Simulation summary

TiNbRu2 [Fm-3m] was studied in r2SCAN meta-GGA, where its N_3d(EF) of Ti in states/(eV·Ti atom) equals 0.95, its N_4d(EF) of Nb in states/(eV·Nb atom) equals 0.84 and its N_4d(EF) of Ru in states/(eV·Ru atom) equals 0.71.
InSnMoO6 [P42nm] (absolute temperature 600 K) was studied in r²SCAN+U, where its cutoff frequency for 50% of the phonon heat transport in 100 nm grains equals 96 cm^-1 and its cutoff frequency for 90% of the phonon heat transport in 100 nm grains equals 226 cm^-1.
Within DFT (PBEsol), La2ThV2N6 [I4/mmm] is found to have a heat of formation of -1.53 eV per atom.
CuSn [I4/mmm] was studied in r2SCAN meta-GGA, where its calculated density equals 7.877 g/cm^3, its mean nearest-neighbour (NN) spacing equals 2.664 Å, its cell parameter a equals 3.141 Å, its c equals 15.58 Å and its ⟨dNN⟩ (Sn site, 8-fold coordination) equals 2.944 Å.
Mobile electrons in wurtzite beryllium telluride was studied in HSE06+SOC, where its thermopower at 300 K for a doping level of 1e+18 cm⁻³ equals -549 μV/K, its thermopower at 300 K for a doping level of 1e+19 cm⁻³ equals -353 μV/K, its thermopower at 300 K for a doping level of 1e+20 cm⁻³ equals -179 μV/K and its thermopower at 300 K for a doping level of 1e+21 cm⁻³ equals -77 μV/K.
Within DFT (PBEsol), Ca2AlTaO6 [Fm-3m] is found to have a volume per atom of 11.3 Å³ per atom.
Within r2SCAN meta-GGA, La4RhAu3 [Pmm2] is found to have a heat of formation of -0.87 eV per atom.
Within Boltzmann equation in r²SCAN, with In's mass set to 42.3, hexagonal InGaO3 [P63/mmc] (temperature: 300, grain: 20, mass of: In, mass: 42.3) is found to have an orientationally averaged lattice thermal conductivity κ_lat with boundary scattering in 20 nm grains and the mass of one element changed (r²SCAN-BTE, T = 300 K) of 8.64 W/(m K).
Within r2SCAN meta-GGA, ZnGe(PO4)2 [C2/m] (absolute temperature 300 K) is found to have a κ_lat (grain size 100 nm) of 3.2 W/(m K) and a heat capacity at constant volume (Cv) of 2.47 MJ/(m³ K).
Sr11In3Al4 [Fm-3m] was studied in r2SCAN meta-GGA, where its shear modulus μ equals 16.1 GPa, its Young's modulus equals 39.9 GPa, its Poisson ratio (ν) equals 0.24, its calculated density equals 3.48 g/cm^3, its K equals 26.0 GPa and its Ranganathan–Ostoja-Starzewski anisotropy index equals 0.17.
Sr4HfN4 [P-1] was studied in r²SCAN shifted to the HSE06 gap, where its calculated absorption threshold measured from the band-gap energy equals 0.74 eV, its lowest photon energy with direct absorption coefficient α_dir ≥ 10 μm⁻¹ equals 3.01 eV, its 589 nm absorption coefficient due to k-conserving transitions equals 0.11 per μm and its ideal solar conversion efficiency of a 0.5 micron thick PV cell without phonon-assisted absorption equals 10.5 %.
Within HSE06 hybrid DFT, the (10-2) surface of Hf(SeO3)2 [P21/c] (ending in half a plane of HfSe2 over O, from the bulk band edges) is found to have a surface ionization potential of 7.81 eV.
Within r²SCAN with HSE06 band edges, a vacancy on the sodium sublattice in Na2BeB2O5 [C2/c] (in the growth regime where the defect forms most readily) (remark: further charges may be stable) is found to have a defect formation energy at mid-gap of 0.49 eV.
Within r²SCAN+rVV10 and r²SCAN, InAlTe3 [Cc] is found to have an elastic modulus c46 of -6.1 GPa.
Within r2SCAN meta-GGA, Dy2Ni12P7 [P-6] is found to have an imaginary part of the interband dielectric function at 3 eV of 11 and an imaginary part of the interband dielectric function at 5 eV of 7.0.
Ca2TaN3 [Cmc21] was studied in r2SCAN meta-GGA, where its mean atoms-in-molecules (AIM) basin volume for Ca equals 12.5 Å3, its mean atoms-in-molecules (AIM) basin volume for Ta equals 11.3 Å3 and its mean atoms-in-molecules (AIM) basin volume for N equals 16.4 Å3.
Within BLYP+D3(BJ), Cd4MgZnSe5Te [Cm] is found to have a heat of formation of -0.63 eV per atom.
SrCaPt4Sb4 [P4mm] (+3% (001) biaxial strain) was studied in OFR2 (remark: doubtful), where its D(E) averaged from about 0.2 eV below to about 0.2 eV above EF equals 0.521 states/eV per atom and its strain energy equals 10.04 meV per atom.
Electrons in HgAl2S4 [I-4] was studied in HSE06+SOC, where its maximum PF/τ at 300 K equals 2.2 ×10¹⁰ W/(m K² s), its maximum PF/τ at 600 K equals 6.7 ×10¹⁰ W/(m K² s) and its maximum PF/τ at 900 K equals 16 ×10¹⁰ W/(m K² s).
Within r²SCAN+rVV10, the (210) facet of Pd6TeS8 [Fm-3m] is found to have an E_surf of 0.69 J m⁻².
Within r2SCAN meta-GGA, Sc2NbCu [P4/mmm] is found to have an imaginary part of the interband dielectric function at 3 eV of 12 and an imaginary part of the interband dielectric function at 5 eV of 8.2.
Within r2SCAN meta-GGA, ScInS2 [R3m] is found to have an elastic modulus c11 of 90.4 GPa, an elastic modulus c12 of 26.3 GPa, an elastic modulus c13 of 18.9 GPa, an elastic modulus c33 of 90.4 GPa, an elastic modulus c44 of 16.3 GPa and an elastic modulus c14 of -1.4 GPa.
Within r2SCAN meta-GGA, CaCu2SnS4 [I-42m] is found to have a refractive index n⊥ for polarisation normal to c of 2.639 and a refractive index for light polarized along the c axis of 2.707.
Within r2SCAN meta-GGA, Ni2RhPt [P4/mmm] is found to have a Ni magnetic moment of 0.98 μ_B, a Rh magnetic moment of 0.88 μ_B and a Pt magnetic moment of 0.43 μ_B.